compound, symmetry, functional, result
Pt3NiB2, Pm, r²SCAN, Im ε_inter at ħω = 3 eV 14; Im ε_inter at ħω = 5 eV 12
Nb2Pd, P4/nmm, r²SCAN, Im ε_inter at ħω = 0.5 eV 67; Im ε_inter at ħω = 0.75 eV 57; Im ε_inter at ħω = 1 eV 42; Im ε_inter at ħω = 1.25 eV 38; Im ε_inter at ħω = 1.5 eV 33; Im ε_inter at ħω = 2 eV 32
SnNi4La2As3, P-4m2, r²SCAN, Im ε_inter at ħω = 0.5 eV 53; Im ε_inter at ħω = 0.75 eV 32; Im ε_inter at ħω = 1 eV 19; Im ε_inter at ħω = 1.25 eV 19; Im ε_inter at ħω = 1.5 eV 16; Im ε_inter at ħω = 2 eV 14
NiY4Te2Se, P2/m, r²SCAN+rVV10, Im ε_inter at ħω = 0.5 eV 40; Im ε_inter at ħω = 0.75 eV 25; Im ε_inter at ħω = 1 eV 13; Im ε_inter at ħω = 1.25 eV 8.1; Im ε_inter at ħω = 1.5 eV 6.0; Im ε_inter at ħω = 2 eV 7.1
In4LaCa3, R-3m, r²SCAN, Im ε_inter at ħω = 0.5 eV 47; Im ε_inter at ħω = 0.75 eV 24; Im ε_inter at ħω = 1 eV 17; Im ε_inter at ħω = 1.25 eV 19; Im ε_inter at ħω = 1.5 eV 24; Im ε_inter at ħω = 2 eV 20
AlNiSi, R-3m, r²SCAN, Im ε_inter at ħω = 0.5 eV 29; Im ε_inter at ħω = 0.75 eV 37; Im ε_inter at ħω = 1 eV 25; Im ε_inter at ħω = 1.25 eV 12; Im ε_inter at ħω = 1.5 eV 7.5; Im ε_inter at ħω = 2 eV 7.1
Sn4Cu3PtCa2, P-4m2, r²SCAN, Im ε_inter at ħω = 0.5 eV 63; Im ε_inter at ħω = 0.75 eV 45; Im ε_inter at ħω = 1 eV 24; Im ε_inter at ħω = 1.25 eV 28; Im ε_inter at ħω = 1.5 eV 19; Im ε_inter at ħω = 2 eV 9.2
NbGaS2, P-6m2, r²SCAN, Im ε_inter at ħω = 0.5 eV 0.53; Im ε_inter at ħω = 0.75 eV 5.7; Im ε_inter at ħω = 1 eV 11; Im ε_inter at ħω = 1.25 eV 7.4; Im ε_inter at ħω = 1.5 eV 6.2; Im ε_inter at ħω = 2 eV 15
Ir3Te2Se6, R-3, r²SCAN, Im ε_inter at ħω = 0.5 eV 6.8; Im ε_inter at ħω = 0.75 eV 7.4; Im ε_inter at ħω = 1 eV 3.7; Im ε_inter at ħω = 1.25 eV 4.3; Im ε_inter at ħω = 1.5 eV 8.4; Im ε_inter at ħω = 2 eV 12
Bi4PtPd15, P4/mmm, r²SCAN, Im ε_inter at ħω = 0.5 eV 91; Im ε_inter at ħω = 0.75 eV 85; Im ε_inter at ħω = 1 eV 56; Im ε_inter at ħω = 1.25 eV 38; Im ε_inter at ħω = 1.5 eV 34; Im ε_inter at ħω = 2 eV 34
InCoZr, P-62m, r²SCAN, Im ε_inter at ħω = 0.5 eV 32; Im ε_inter at ħω = 0.75 eV 21; Im ε_inter at ħω = 1 eV 20; Im ε_inter at ħω = 1.25 eV 26; Im ε_inter at ħω = 1.5 eV 26; Im ε_inter at ħω = 2 eV 27
Y2Cu7Al3, P2/m, r²SCAN, Im ε_inter at ħω = 0.5 eV 114; Im ε_inter at ħω = 0.75 eV 51; Im ε_inter at ħω = 1 eV 25; Im ε_inter at ħω = 1.25 eV 18; Im ε_inter at ħω = 1.5 eV 14; Im ε_inter at ħω = 2 eV 7.9
Zn2Ni6Zr3, Im-3m, r²SCAN, Im ε_inter at ħω = 3 eV 12; Im ε_inter at ħω = 5 eV 7.9
SnIrLu, P-62m, r²SCAN, Im ε_inter at ħω = 3 eV 17; Im ε_inter at ħω = 5 eV 11
Ag2PdY, I4/mmm, r²SCAN, Im ε_inter at ħω = 0.5 eV 22; Im ε_inter at ħω = 0.75 eV 16; Im ε_inter at ħω = 1 eV 13; Im ε_inter at ħω = 1.25 eV 17; Im ε_inter at ħω = 1.5 eV 21; Im ε_inter at ħω = 2 eV 15
TiTaSe4, C2/m, r²SCAN+rVV10, Im ε_inter at ħω = 3 eV 4.7; Im ε_inter at ħω = 5 eV 8.7
Zn2Rh3Ba, P6/mmm, r²SCAN, Im ε_inter at ħω = 3 eV 7.5; Im ε_inter at ħω = 5 eV 6.1
ordered AuIn1.5Ga0.5, P-4m2, r²SCAN, Im ε_inter at ħω = 0.5 eV 83; Im ε_inter at ħω = 0.75 eV 47; Im ε_inter at ħω = 1 eV 34; Im ε_inter at ħω = 1.25 eV 23; Im ε_inter at ħω = 1.5 eV 18; Im ε_inter at ħω = 2 eV 31
Rh9Ir2Pt, P4/mmm, r²SCAN, Im ε_inter at ħω = 3 eV 16; Im ε_inter at ħω = 5 eV 3.9
Al3AgCa3, C2/m, r²SCAN, Im ε_inter at ħω = 3 eV 6.0; Im ε_inter at ħω = 5 eV 4.8
InAu2Sr3, P4/mmm, r²SCAN, Im ε_inter at ħω = 3 eV 7.5; Im ε_inter at ħω = 5 eV 4.0
Mn2FeZn, P4mm, r²SCAN, Im ε_inter at ħω = 0.5 eV 109; Im ε_inter at ħω = 0.75 eV 60; Im ε_inter at ħω = 1 eV 51; Im ε_inter at ħω = 1.25 eV 40; Im ε_inter at ħω = 1.5 eV 30; Im ε_inter at ħω = 2 eV 16
CaY2Cu3, P4/mmm, r²SCAN, Im ε_inter at ħω = 3 eV 7.0; Im ε_inter at ħω = 5 eV 6.9
Ga4Pd4Mg3, Immm, r²SCAN, Im ε_inter at ħω = 0.5 eV 107; Im ε_inter at ħω = 0.75 eV 78; Im ε_inter at ħω = 1 eV 53; Im ε_inter at ħω = 1.25 eV 40; Im ε_inter at ħω = 1.5 eV 23; Im ε_inter at ħω = 2 eV 16